Calculated properties

formula, symmetry, observed, functional, result
ThGeO4, I41/a, bulk modulus = 184 GPa (scheelite), r²SCAN, bulk modulus B_0 189 GPa
barium metaborate, "R3c, rhombohedral", -, r²SCAN, average phonon frequency of the Ba atoms 99 1/cm; average phonon frequency of the B atoms 904 1/cm; average phonon frequency of the O atoms 504 1/cm